Simulation summary

| Compound | Space group | Functional | Result |
|---|---|---|---|
| HfO2 | P42/nmc | PET-OMAD-S (machine-learned potential) | cell volume V (6 atoms) 65.20 Å³ |
| trigonal Zn2STe | P3m1 | DFT-PBEsol | unit cell volume 93.86 Å³; number of formula units Z 1 |
| tetragonal Zn4TeSe2S | P-42m | Stillinger-Weber (force field) | cell volume 188.5 Å³; number of atoms in the cell 8 |
| rhombohedral HfZr3CN3 | R3m | DFT-PBEsol | cell volume (hexagonal axes, 24 atoms) 286.6 Å³ |
| trigonal PtZrSe4 | P-3m1 | rev-vdW-DF2 | volume of the conventional unit cell (Z = 2) 275.3 Å³ |
| monoclinic Ca7LaPt2 | C2/m | DFT-r2SCAN | unit cell volume (Z = 4) 1499 Å³; volume per atom 37.48 Å³ |
| monoclinic SrAu9Al3 | C2/m | DFT-r2SCAN | unit cell volume (Z = 2) 476.3 Å³; volume per atom 18.32 Å³ |
| orthorhombic CdHgBe3Se5 | Imm2 | DFT-PBE | unit cell volume (20 atoms) 436.4 Å³ |
| tetragonal Cd2AsCl | I-42d | PET-OMAD-S (machine-learned potential) | unit cell volume 460.2 Å³; number of atoms in the cell 16; volume per atom 28.77 Å³ |
| LiIBr2 | R-3m | SevenNet-l3i5 (machine-learned potential) | volume of the unit cell (hexagonal axes, 12 atoms) 369.3 Å³ |
| Z-phase TaCrN | - | TPSS | volume of the conventional unit cell (Z = 2) 66.55 Å³; volume per atom 11.09 Å³ |
| hexagonal CsRbY2Se4 | P-6m2 | SevenNet-0 (machine-learned potential) | conventional cell volume 259.1 Å³; number of formula units Z 1; volume per atom 32.39 Å³ |
| RuNi5Si6 | Pmm2 | DFT-PBEsol | unit cell volume (Z = 1) 139.3 Å³ |
| MgCdS2 | P2/m | r²SCAN+rVV10 | cell volume V 195.8 Å³; number of formula units Z 2 |
| orthorhombic W2Pd3Pt3 | C222 | DFT-PBEsol | unit cell volume 236.3 Å³; number of atoms in the cell 16; volume per atom 14.77 Å³ |
| monoclinic Ge6Sb3As | Pm | HSE06+D3 | cell volume V 254.5 Å³; number of formula units Z 1 |
| hexagonal MgTiO2 | P63/mmc | r²SCAN+U | unit cell volume 75.20 Å³; number of formula units Z 2 |
| La2Ni4RhGe3 | P-4m2 | DFT-r2SCAN | cell volume (Z = 1) 169.6 Å³ |
| monoclinic KW5ReAsTe7 | Pm | DFT-r2SCAN | unit cell volume 441.3 Å³; number of formula units Z 1 |
| Ba2TiNbS6 | P-3m1 | MACE-MPA-0 (machine-learned potential) | volume of the conventional unit cell 237.3 Å³; number of atoms in the cell 10 |
| orthorhombic LaY2Ga | Pmm2 | DFT-PBEsol | volume of the unit cell (4 atoms) 109.6 Å³; volume per atom 27.39 Å³ |
| UCu2Si2 | I4/mmm | DFT-r2SCAN | volume of the conventional unit cell 158.5 Å³; number of atoms in the cell 10 |
| orthorhombic WRu2B | Cmcm | DFT-r2SCAN | cell volume V 193.3 Å³; number of atoms in the cell 16 |
| Fr2AgAsCl6 | Fm-3m | r²SCAN+rVV10 | conventional cell volume (Z = 4) 1127 Å³; volume per atom 28.18 Å³ |
| TaNb3C4 | Pmmm | DFT-r2SCAN | volume of the unit cell (8 atoms) 89.82 Å³ |
| tetragonal Ag15InAl4 | P4/mmm | DFT-r2SCAN | cell volume V 339.8 Å³; number of formula units Z 1 |
| cubic VMnRuGa | F-43m | DFT-r2SCAN | unit cell volume 212.8 Å³; number of formula units Z 4; volume per atom 13.30 Å³ |
| trigonal Ga2NAs | P3m1 | PBEsol+D3(BJ) | unit cell volume 132.1 Å³; number of formula units Z 2 |
| tetragonal HgAl2GeAs4 | I-42m | DFT-r2SCAN | unit-cell volume (Z = 2) 383.5 Å³; volume per atom 23.97 Å³ |
| rhombohedral Ga3Al2P4As | R3m | PET-MAD-S 1.6 (machine-learned potential) | unit cell volume (hexagonal axes) 625.0 Å³; number of formula units Z 3; volume per atom 20.83 Å³ |
| monoclinic LiPb2Br4Cl | C2/m | r²SCAN+rVV10 | conventional cell volume 425.4 Å³; number of atoms in the cell 16 |
| hexagonal ScHfSn | P63/mmc | DFT-r2SCAN | cell volume 129.8 Å³; number of atoms in the cell 6; volume per atom 21.63 Å³ |